Calculated properties

Task: estimate the the bands' velocities (r2SCAN, with PBEsol's spin-orbit correction) result for trigonal In3 Na2 Sc1 Te6 (space group No. 164).
Answer: plasma energy in r2SCAN, with any correction for spin-orbit coupling 2.60 eV

Q: What does the bands' velocities (r2SCAN, with PBEsol's spin-orbit correction) give for tetragonal Cd2 Cu1 Hf1 (space group No. 139)?
A: The plasma energy in r2SCAN, with any correction for spin-orbit coupling is 4.31 eV.

Task: estimate the the bands' velocities (r2SCAN, with PBEsol's spin-orbit correction) result for rhombohedral Sc3 Te4 (space group No. 160).
Answer: plasma energy in r2SCAN, with any correction for spin-orbit coupling 2.05 eV